First-principles data

r²SCAN gives Na₂MoTe₄O₁₂ (C2/c, monoclinic) an energy offset between the first and second valence bands of 0.00 eV.

r²SCAN+rVV10 gives RbNa₂SbCl₆ (R3, rhombohedral) an energy offset between the first and second valence bands of 1.02 eV.